Calculations on ZrRuAs (space group Pnma, No. 62) with r²SCAN yield a bare intraband plasma frequency ħω_p of 2.83 eV, a lowest principal unscreened plasma frequency of 2.45 eV, a lowest plasmon energy of 21.04 eV, a solar absorptance of an opaque sample of 48 %, a daylight transmittance of a 10 nm film of 21 % and a width of the hyperbolic region of 0.00 eV. With r²SCAN, we obtain for TbS (space group Fm-3m) a bare intraband plasma frequency ħω_p of 7.06 eV, a lowest plasmon energy of 3.03 eV, a width Δ(ħω) of the transparency band above the plasmon of 0.00 eV, a −ε1/ε2 at 633 nm of 5.0, a solar absorptance of an opaque sample of 19 % and a daylight transmittance of a 10 nm film of 78 %. Calculations on NbBe3 (space group R-3m) with r²SCAN yield a bare intraband plasma frequency ħω_p of 3.26 eV, a lowest principal unscreened plasma frequency of 2.81 eV, a lowest plasmon energy of 20.16 eV, a solar absorptance of an opaque sample of 42 %, a daylight transmittance of a 10 nm film of 22 % and a width of the hyperbolic region of 0.00 eV. With r²SCAN, we obtain for Y3Au2In4 (space group C2/m, No. 12) a bare intraband plasma frequency ħω_p of 3.01 eV, a lowest principal unscreened plasma frequency of 2.60 eV, a lowest plasmon energy of 12.15 eV, a solar absorptance of an opaque sample of 45 %, a daylight transmittance of a 10 nm film of 25 % and a width of the hyperbolic region of 0.00 eV.